DFT results

| formula | theory | result |
|---|---|---|
| Fd-3m Lu2Sn2O7(110) on Fm-3m PbS(110) | r2SCAN+rVV10 | interface separation energy 0.60 J m-2; smallest cross-interface atomic separation 2.32 Å; interface dipole (ID) 0.08 eV |
| P6/mmm ScB2(0001) on Fm-3m Al(111) | r2SCAN+rVV10 | interface separation energy 3.60 J m-2; smallest cross-interface atomic separation 2.12 Å; junction contact potential 1.52 eV |
| P42/nmc ZrO2(101) on R-3m GeSb2Te4(0001) | r2SCAN+rVV10 | interface separation energy 0.37 J m-2; smallest cross-interface atomic separation 2.97 Å; interface dipole (ID) 0.13 eV |
| orthorhombic VB(010) on cubic TaN(100), fit 2 | r2SCAN+rVV10 | interface separation energy 3.49 J m-2; smallest cross-interface atomic separation 2.04 Å; junction contact potential 1.10 eV |